| Formula | Space group | Case | Functional | Remark | Result |
|---|---|---|---|---|---|
| PtZnBi | F-43m | - | r²SCAN | - | interband ε2 (3 eV) 19; interband ε2 (5 eV) 6.1 |
| AuRh2V2 | P4/mbm | - | r2SCAN with spin–orbit coupling | - | orbital moments (spins along c, Rh) 0.007 μB; orbital moments (spins along c, Au) 0.018 μB; orbital moments (spins along a, Rh) 0.004 μB; orbital moments (spins along a, Au) 0.004 μB |
| GeTiO3 | P4mm | external pressure of 12 GPa | GGA-PBEsol | doubtful | mean electron effective mass 0.90 m_e |
| Mo3Rh3Pt2 | Pmmm | - | r²SCAN | - | states at the Fermi level per eV per atom of its element (Mo 4d) 1.02; states at the Fermi level per eV per atom of its element (Rh 4d) 0.68; states at the Fermi level per eV per atom of its element (Pt 5d) 0.38 |
| CrSnO4B | Pnma | - | HSE06 | - | calculated band gap 3.32 eV |
| CoHf6P2 | P-62m | - | r²SCAN | - | volume 17.8 Å³/atom |
| hexagonal sodium arsenide (0001)/monoclinic Ba2Bi2O5 (10-1) interface | - | - | r2SCAN+rVV10 with HSE06 band edges | - | valence offset (film less substrate) 2.16 eV; conduction offset (film less substrate) 0.15 eV |
| C6H8MnN2O4S | Cmcm | - | HSE06 | - | calculated least direct gap 4.11 eV |
| Ga4B6O15 | R3 | at a temperature of 600 K | r²SCAN | - | lattice thermal conductivity within one 100 nm grain (a) 2.1 W/(m K); lattice thermal conductivity within one 100 nm grain (b) 2.1 W/(m K); lattice thermal conductivity within one 100 nm grain (c) 4.4 W/(m K) |
| Ga3Pt12W | P4/mmm | - | r²SCAN | - | field gradient Vzz (W) 4.13 ×10²¹ V/m²; field gradient's asymmetry (W) 0.00 |
| Ba2SrCdTe4 | P2/m | - | HSE06 | - | formation energy -1.54 eV/atom |
| Mg4CdS4Se | I-4m2 | ε_biax = -3% in the (110) plane | GGA-PBEsol | - | volume 23.2 Å³/atom |
| Fe2SeS3 | Pm | - | r²SCAN | - | formation energy -0.44 eV/atom |
| In3TlS3 | Pnnm | temperature: 300, mass of: Tl, mass: 115.0 | Boltzmann equation in r2SCAN, with Tl's mass set to 115 | - | share of the lattice thermal conductivity that is tunnelling between modes at 300 K by the Boltzmann equation in r2SCAN, with one element's mass changed 10.61 %; share of the heat-carrying phonons' scattering that is by four-phonon collisions at 300 K by the Boltzmann equation in r2SCAN, with one element's mass changed 12.9 %; free path beyond which half of the heat is carried at 300 K by the Boltzmann equation in r2SCAN, with one element's mass changed 26.8 nm; lattice thermal conductivity along a at 300 K by the Boltzmann equation in r2SCAN, with one element's mass changed 0.58 W/(m K); lattice thermal conductivity along b at 300 K by the Boltzmann equation in r2SCAN, with one element's mass changed 1.01 W/(m K); lattice thermal conductivity along c at 300 K by the Boltzmann equation in r2SCAN, with one element's mass changed 2.05 W/(m K) |
| AlGaZn3Se6 | R3 | Al-on-Ga antisite defect | r2SCAN with HSE06 band edges | - | unpaired electrons (charge +1) 1; unpaired electrons (charge 0) 0.00 |
| delafossite CuYO2 | R-3m | O-site C, under the most favorable growth conditions for the defect | r2SCAN with HSE06 band edges | - | formation energy with Fermi level in mid gap 8.50 eV |